* Cs8Co2S6Br3 in P1: r2SCAN+rVV10 conventional cell volume (Z = 1) 670.3 Å³, volume per atom 35.28 Å³
* Ba2LaBiO6 in C2/m: MACE-MPA-0 (machine-learned potential) conventional cell volume 351.6 Å³, number of atoms in the cell 20
* orthorhombic Sr<sub>3</sub>AlSb<sub>3</sub> in Cmce: r2SCAN+rVV10 conventional cell volume 1910 Å³, number of formula units Z 8
* orthorhombic CsSr<sub>4</sub>YAs<sub>4</sub> in Pmc2<sub>1</sub>: r2SCAN conventional cell volume (Z = 2) 694.2 Å³, volume per atom 34.71 Å³
* Li2ScAl in Fm-3m: PBE conventional cell volume 270.4 Å³, number of atoms in the cell 16, volume per atom 16.90 Å³
* Hf4TiCN4 in R3m: SevenNet-l3i5 (machine-learned potential) conventional cell volume (hexagonal axes, 30 atoms) 344.8 Å³
* ullmannite-type IrBiS: LDA conventional cell volume (Z = 4) 225.4 Å³
* tetragonal MgLaLuO<sub>4</sub> in I4mm: SevenNet-0 (machine-learned potential) conventional cell volume (Z = 2) 179.6 Å³, volume per atom 12.83 Å³
* Mo2Pt3Pd in Pmm2: EAM (force field) conventional cell volume 92.62 Å³, number of formula units Z 1
* tetragonal LiKF<sub>2</sub> in P4/mmm: PBE conventional cell volume (4 atoms) 62.80 Å³
* trigonal AuPdCo<sub>6</sub>In<sub>4</sub> in P3m1: PBEsol conventional cell volume (12 atoms) 174.1 Å³
* orthorhombic BaSrPt<sub>2</sub>Ga<sub>2</sub>Sn<sub>4</sub> in Amm2: r2SCAN conventional cell volume 494.3 Å³, number of atoms in the cell 20
* Cs2K2ZnSb2 in R-3m: LDA conventional cell volume (hexagonal axes, Z = 3) 894.0 Å³
* SiC in P3m1: r2SCAN+rVV10 conventional cell volume 65.86 Å³, number of formula units Z 3
* tetragonal Cs<sub>2</sub>SnGeI<sub>6</sub> in P4/m: WC conventional cell volume (10 atoms) 430.9 Å³, volume per atom 43.09 Å³
* tetragonal SrMg<sub>2</sub>PAs in I4mm: LDA conventional cell volume (10 atoms) 221.0 Å³
* hexagonal copper(II) sulphide in P-6m2: r2SCAN+rVV10 conventional cell volume 99.42 Å³, number of atoms in the cell 6
* ordered In0.5Ga0.5Al2NP2 in Cm: HSE06 conventional cell volume 419.0 Å³, number of atoms in the cell 24
* NiAs-type IrTe: r2SCAN+rVV10 conventional cell volume 80.20 Å³, number of atoms in the cell 4, volume per atom 20.05 Å³
* HfZrAu4 in P4/mmm: r2SCAN conventional cell volume 111.4 Å³, number of atoms in the cell 6
* tetragonal Na<sub>2</sub>PtH<sub>4</sub> in I4/mmm: MACE-MPA-0 (machine-learned potential) conventional cell volume (14 atoms) 188.3 Å³, volume per atom 13.45 Å³
* tetragonal TiPt<sub>5</sub>Be<sub>4</sub> in P4/mmm: r2SCAN conventional cell volume 121.0 Å³, number of formula units Z 1
* NaZnInCl6 in P-31c: r2SCAN+rVV10 conventional cell volume 424.3 Å³, number of atoms in the cell 18
* CsRbS2 in Pmc21: PET-OMAD-S+D3(BJ) (machine-learned potential) conventional cell volume 229.7 Å³, number of formula units Z 2
* orthorhombic K<sub>2</sub>CdSn in Cmcm: r2SCAN conventional cell volume 604.7 Å³, number of atoms in the cell 16
* In2SbBi in I-42d: LDA conventional cell volume (16 atoms) 556.3 Å³
* trigonal Hf<sub>3</sub>TaAl<sub>2</sub> in P-3m1: r2SCAN conventional cell volume 113.8 Å³, number of atoms in the cell 6
* tetragonal SmMn<sub>9</sub>Sn<sub>4</sub> in I4/mcm: PBE conventional cell volume 927.9 Å³, number of atoms in the cell 56
* tetragonal Ta<sub>2</sub>Cr<sub>3</sub> in I4/mmm: SevenNet-0 (machine-learned potential) conventional cell volume (Z = 2) 141.7 Å³
* cubic Pd<sub>3</sub>PtSi<sub>8</sub> in Pm-3m: HSE06 conventional cell volume 190.6 Å³, number of formula units Z 1
* antiperovskite Cr<sub>3</sub>AsN: r2SCAN conventional cell volume (20 atoms) 238.0 Å³, volume per atom 11.90 Å³
* rhombohedral NaAl<sub>2</sub>TaO<sub>6</sub> in R-3: r2SCAN conventional cell volume (hexagonal axes) 327.3 Å³, number of atoms in the cell 30